{"formula": "AlCuNi", "sg": "P6_3/mmc", "xc": "r2SCAN meta-GGA", "real part of the dielectric function at 633 nm": -2.2, "imaginary relative permittivity (2nk) at 633 nm": 8.7}
{"formula": "ordered In0.875Al0.125P", "sg": "F-43m", "xc": "r2SCAN+SOC", "S_undoped(900 K) with DOS scattering [uV/K]": -726}
{"formula": "Cr3AmB4O12", "sg": "C2", "xc": "HSE06 hybrid DFT", "theoretical direct band gap [eV]": 3.34}
{"formula": "La3TiBi5", "sg": "P63/mcm", "xc": "r2SCAN+rVV10", "bare plasma frequency ω_pl [eV]": 3.01, "RMS Fermi velocity [×10⁵ m/s]": 5.35, "bulk resistivity × electron mean free path [×10⁻¹⁶ Ω m²]": 35.1, "minimum plasma frequency [eV]": 1.90, "largest principal plasma frequency [eV]": 4.47, "product of resistivity and electron mean free path along the most favourable axis [×10⁻¹⁶ Ω m²]": 18.8}
{"formula": "CdCu2SiSe3S", "sg": "Cm", "xc": "r2SCAN meta-GGA", "remark": "signs depend on the cell's orientation", "piezoelectric constant d31 [pC/N]": -1.3, "piezoelectric constant d32 [pC/N]": 1.3, "piezoelectric constant d33 [pC/N]": 0.9, "piezoelectric constant d35 [pC/N]": 0.2}
{"formula": "TaCaGe3", "sg": "P6_3/mmc", "xc": "r2SCAN meta-GGA", "distance between nearest germanium atoms [Å]": 2.52, "NN Ta–Ge separation [Å]": 2.63, "NN Ca–Ge separation [Å]": 3.17}
{"formula": "Sc3Ni2Si2I", "sg": "P63/mmc", "xc": "r2SCAN meta-GGA", "bulk modulus B_0 [GPa]": 76}
{"formula": "Ti2PtBa4O10", "sg": "Cmce", "case": "F_O, Wyckoff site 8f, x = 0, y = 0.23, z = 0.35", "xc": "r2SCAN with HSE06 band edges", "ZPL for capture of a valence-band hole (initial charge state -1) [eV]": 2.28}